We ran r²SCAN on cubic HfMn4Al in F-43m, No. 216 and found that its states at the Fermi level is 0.60 per eV per atom. We ran r2SCAN+rVV10 on orthorhombic Ba2BiSb in Amm2, No. 38 and found that its states at the Fermi level is 0.25 per eV per atom. When tetragonal MgHfPd6 in P4/mmm, No. 123 is calculated with r²SCAN, the states at the Fermi level is 0.64 per eV per atom. When tetragonal YPdPt2 in P4/mmm, No. 123 is calculated with r²SCAN, the states at the Fermi level is 0.61 per eV per atom. When rhombohedral Mg12In6Ga in R-3, No. 148 is calculated with r²SCAN, the states at the Fermi level is 0.41 per eV per atom. When orthorhombic CePtIn4 in Cmcm, No. 63 is calculated with r²SCAN, the states at the Fermi level is 0.36 per eV per atom. We ran r2SCAN+rVV10 on monoclinic K3Tl2PaSe6 in C2/m, No. 12 and found that its states at the Fermi level is 0.24 per eV per atom. When rhombohedral Ca3Ta3WN8 in R-3m, No. 166 is calculated with r²SCAN, the states at the Fermi level is 0.39 per eV per atom. We ran r²SCAN on triclinic Ti4Ta2Nb in P-1, No. 2 and found that its states at the Fermi level is 1.41 per eV per atom. When monoclinic MgSi in P2_1/m, No. 11 is calculated with r²SCAN, the states at the Fermi level is 0.21 per eV per atom. We ran r²SCAN on hexagonal Mn3C in P6_322, No. 182 and found that its states at the Fermi level is 0.73 per eV per atom. When orthorhombic In10IrS10 in Pbam, No. 55 is calculated with r2SCAN+rVV10, the states at the Fermi level is 0.045 per eV per atom.